Ba2PdCuAl6 (R-3m)
functional: DFT (PBEsol)
density of states N(E) averaged over approximately EF ± 0.4 eV: 0.318 states/eV per atom

LiSr2Fe2N3 (C2/c)
functional: r2SCAN meta-GGA
specific isochoric heat capacity cv at T = 298 K: 0.481 kJ/(kg K)